Compound & Symmetry & Functional & Highest vibration at Γ, without the longitudinal shift [cm⁻¹] & Strongest Raman line between 700 and 1400 cm⁻¹ [cm⁻¹] & Scattering efficiency of the strongest Raman line between 700 and 1400 cm⁻¹ [10⁻⁹ per cm and steradian] & Scattering efficiency of all the Raman lines between 700 and 1400 cm⁻¹, longitudinal ones aside [10⁻⁹ per cm and steradian] & Share of the strongest Raman line between 700 and 1400 cm⁻¹ in the spectrum's area [%] \\
\hline
Ti(SeO3)2 & P3 & r²SCAN+rVV10 & 905 & 905 & 17.6 & 29.3 & 1 \\